First-principles data

crystal & space group & method & remark & total magnetic moment per formula unit [μB] \\
\hline
Ni7Pd & P4/mmm & r²SCAN & - & 5.61 \\
AcO$_6$PtPu & P$\bar{3}$1c & r²SCAN & - & 3.00 \\
lithium strontium germanate & Pmn2$_1$ & HSE & - & 0.00 \\
CoTe$_5$Zn$_3$ & Pmma & r²SCAN+rVV10 & - & 1.03 \\
Ba$_2$O$_6$SbSc & Fm$\bar{3}$m & r²SCAN & - & 0.00 \\
Gd2RuPd & Amm2 & r²SCAN & - & 0.00 \\
CoFe$_2$NiPt$_2$ & Amm2 & GAM & another spin order may be lower & 9.51 \\
Lu2V3O8 & C2/m & HSE & another spin order may be lower & 5.00 \\